compound	space group	system	experimental value	theory	remark	result
TiAlFeO5	Cmc2_1	-	-	r²SCAN+U	-	hull distance 37 meV/atom; ρ 4.05 g/cm3
ZnSc4S2	Cmcm	(130) slab	-	r²SCAN	-	WF 3.38 eV
orthorhombic TiLaO3	-	-	-	r²SCAN+U	-	O 2p orbital occupancy per atom 4.9; centroid of the occupied O 2p PDOS (E_VBM = 0) -4.86 eV
TiPb2Se2S2	Fmm2	-	-	PET-OMat-S (machine-learned potential)	-	lowest zone-center optical phonon frequency (negative if imaginary) 38.83 1/cm
AlYBaS4	P2_1/m	-	-	r²SCAN+rVV10 shifted to the HSE06 gap	-	refractive index at 589 nm for light polarized along b 2.33; principal refractive index at 589 nm (42° from a) 2.35; RI at 589 nm (24° from the c axis) 2.40
AcC2	I4/mmm	-	-	r²SCAN	-	unscreened plasma frequency 5.58 eV; √⟨v_F²⟩ 8.41 ×10⁵ m/s; product of electrical resistivity ρ and carrier mean free path λ 14.1 ×10⁻¹⁶ Ω m²; minimum unscreened plasma frequency 5.20 eV; ω_p,max 6.26 eV; resistivity × MFP along the best axis 11.3 ×10⁻¹⁶ Ω m²
Y2TeSe2	Immm	-	-	PBEsol, with the gap widened to HSE06's	-	electronic dielectric constant with a scissor shift to the HSE06 band gap 7.3; static dielectric constant with the band gap corrected to the HSE06 value 16.4
TiAsS4	P2/m	-	-	r²SCAN+rVV10	-	stiffness matrix element C46 -2.6 GPa
GeSe	Imm2	-	GeSe (orthorhombic, Pnma): band gap 1.1 eV (indirect)	r²SCAN+rVV10	-	calculated energy gap 0.67 eV
ScYLa2Te4	P2/m	-	-	r²SCAN+rVV10	-	absorption cross section per particle volume (C_abs/V) for a small sphere immersed in water, 400 to 700 nm 20 μm²/μm³; absorption cross section per particle volume (C_abs/V) for a small sphere immersed in water, 700 to 1350 nm 22 μm²/μm³
Ir4Ca3Si4	I-43m	Ir and Si on each other's sites, charge: 0	-	r²SCAN	-	formation energy of a pair of neighbouring anti-site defects 2.91 eV
GaIr2BaGe	P4/nmm	-	-	r²SCAN	-	average volume per atom 19.9 Å3/atom
Ag2SO3	P2_1/c	C on the O site (CO), 4e site, x = 0.35, y = 0.22, z = 0.78, in the growth limit that most favours the defect	-	r²SCAN with HSE06 band edges	further charges may be stable	ΔE_f(q = 0) with the Fermi energy at the VBM 3.73 eV
Bi2O2Se(103)/orthorhombic perovskite BaTiO3(010) junction	-	-	-	r²SCAN+rVV10 with HSE06 band edges	-	valence band offset E_v(film) − E_v(substrate) 1.70 eV
HfZrTiAg	P4mm	-	-	r²SCAN	-	total DOS at the Fermi energy calculated with SOC 0.73 per eV per atom
WBaTeO5F2	P2_1/c	missing F atom (VF), crystallographic site 4e, x/a = 0.42, y/b = 0.03, z/c = 0.6	-	r²SCAN with HSE06 band edges	further charges may be stable	trap level E_t − E_v (1+/0) 3.35 eV; trap depth E_c − E_t (1+/0) 1.19 eV
PbHg2ZnTe4	I-4	-	-	SG4	-	formation energy from the elements -0.12 eV atom⁻¹
NaYZn(SO4)3	R3c	-	-	r²SCAN	-	energy separation between the two highest valence bands 0.00 eV
Y2RhAu3Ga4	P-4m2	-	-	r²SCAN	-	absorption cross section per particle volume (C_abs/V) for a small sphere immersed in water, 400 to 700 nm 18 μm²/μm³; absorption cross section per particle volume (C_abs/V) for a small sphere immersed in water, 700 to 1350 nm 5.9 μm²/μm³
SnGaPdBa	R3m	-	-	r²SCAN	-	L* (CIELAB colour) 72; CIE 1976 a* coordinate 10; yellowness (b*) 9; C* 13
layered perovskite Ti2Ca3O7	-	Ti-on-Ca antisite (TiCa), 8b site (0.19, 0.24, 0.08)	-	r²SCAN with HSE06 band edges	further charges may be stable	zero-phonon line energy E_ZPL for capture of a hole by the defect with charge +1 3.81 eV; reorganization energy for hole capture by the q = +1 defect 0.98 eV; average vibrational quantum for hole capture by a center of charge +1 68 meV; lower bound to the Huang-Rhys S factor for hole capture at a centre in charge state +1 14.4; crossing-point barrier for nonradiative multiphonon hole capture by the center in charge state +1 2.04 eV; emission maximum assuming radiative hole capture by a center of charge +1 2.83 eV
BiSbTeSe2	R3m	(11-20) slab	-	r²SCAN+rVV10	-	specific surface energy 0.52 J/m2
Bi6MgO16S2	C2	Mg-on-Bi antisite (MgBi), Wyck. 4c, x/a = 0.02, y/b = 0, z/c = 0.69	-	r²SCAN with HSE06 band edges	further charges may be stable	unpaired-spin count for q = 0 1; unpaired-spin count for q = -1 0.00
Mn4OF6	P42/nmc	-	-	r²SCAN+U	-	bulk modulus B_0 110 GPa